Simulation summary

Q: What does r2SCAN give for sodium praseodymium ruthenium oxide (NaPr₂RuO₆) in P2₁/c, no. 14?
A: The non-4f contribution to the total magnetic moment is 0.00 μB per formula unit.

Task: estimate the r2SCAN result for intermetallic La₂CoCu in P4/mmm, no. 123.
Answer: mean Bader atomic volume of lanthanum 23.5 Å3, mean Bader atomic volume of cobalt 23.3 Å3 and mean Bader atomic volume of copper 23.9 Å3